Computed values

Crystal	Space group	Method	Heat capacity Cv at 50 K [J/(mol K)]	Heat capacity Cv at 100 K [J/(mol K)]	Heat capacity Cv at 200 K [J/(mol K)]	Heat capacity Cv at 298 K [J/(mol K)]	Heat capacity Cv at 600 K [J/(mol K)]	Heat capacity Cv at 1000 K [J/(mol K)]	experiment
pyrite-type NiSe₂	-	DFT (r2SCAN)	19.8	48.6	66.3	70.8	73.8	74.4	heat capacity 18.04 cal/(mol K) (298 K)
FeDy₆Te₂	P6̄2m, no. 189	r2SCAN+rVV10	121.5	187.2	214.2	219.6	223.2	224.1	-
AgRhTeO6	P-31c	DFT (r2SCAN)	30.6	72.0	135.9	171.9	207.9	218.7	-
VGdO₄	P4/nbm, no. 125	DFT (r2SCAN)	17.4	48.0	89.4	111.6	136.8	144.6	VGdO4 (zircon type, I41/amd): heat capacity 136.27 J/(mol K) (single crystal, 330 K, Nd-doped)
Co₂Y₃Ge₃	Cmcm, no. 63	DFT (r2SCAN)	55.2	132.0	177.6	189.6	196.8	198.4	-
MgCuO₂	Cmme, no. 67	DFT (r2SCAN)	6.4	26.4	62.0	78.8	93.6	97.6	-
Sr₆CdHfB₆O₁₈	R3̄, no. 148	DFT (r2SCAN)	115	278	451	547	691	752	-
MgH₄S₂I₂	Cmm2, no. 35	r2SCAN+rVV10	65.7	108.0	144.9	160.2	181.8	198.0	-